Calculated properties

Compound, Space group, Theory, Density of states at the Fermi level [per eV per atom]
BaRhGa, P213, DFT-r2SCAN, 0.58
Ca4Al3Si, Pmm2, DFT-r2SCAN, 0.64
MgZrPt6, P4/mmm, DFT-r2SCAN, 0.68
ScPSe, P4/nmm, DFT-r2SCAN, 0.29
Ti2FeRh, P4/mmm, DFT-r2SCAN, 0.58
FeCo2, I4/mmm, DFT-r2SCAN, 0.68
Ca2Au2Pb, P4/mbm, DFT-r2SCAN, 0.37
Yb3SbBr3, Pm-3m, r2SCAN+rVV10, 0.089
Rh2Ga9, P21/c, DFT-r2SCAN, 0.22
Y3Ir2Al3, Pnma, DFT-r2SCAN, 0.76
SrPt2Bi4, P42/mnm, r2SCAN+rVV10, 0.47
LaFeC2, P41, DFT-r2SCAN, 0.042